Calculated properties

YMg2Ir [Cmcm, orthorhombic]
functional: r2SCAN
imaginary part of the interband dielectric function at 3 eV: 13
imaginary part of the interband dielectric function at 5 eV: 5.5

Ti2Ta2Ir [I4/mmm]
functional: r2SCAN
imaginary part of the interband dielectric function at 3 eV: 17
imaginary part of the interband dielectric function at 5 eV: 13

CaZr2Ir2 [I4/mmm, tetragonal]
functional: r2SCAN
imaginary part of the interband dielectric function at 0.5 eV: 43
imaginary part of the interband dielectric function at 0.75 eV: 18
imaginary part of the interband dielectric function at 1 eV: 17
imaginary part of the interband dielectric function at 1.25 eV: 13
imaginary part of the interband dielectric function at 1.5 eV: 14
imaginary part of the interband dielectric function at 2 eV: 12

CdMn7O12 [Im-3, cubic]
functional: r2SCAN+U
imaginary part of the interband dielectric function at 0.5 eV: 7.7
imaginary part of the interband dielectric function at 0.75 eV: 8.8
imaginary part of the interband dielectric function at 1 eV: 7.7
imaginary part of the interband dielectric function at 1.25 eV: 4.5
imaginary part of the interband dielectric function at 1.5 eV: 2.6
imaginary part of the interband dielectric function at 2 eV: 2.6